DFT results

vdW-DF3-opt1 predicts that MoN [P63/mmc] has a volume of the conventional unit cell of 79.38 Å³ and a number of atoms in the cell of 8.
PET-OMat-S (machine-learned potential) gives cubic Hf3 O8 Sn1 [#215] a unit cell volume of 134.8 Å³ and a number of atoms in the cell of 12.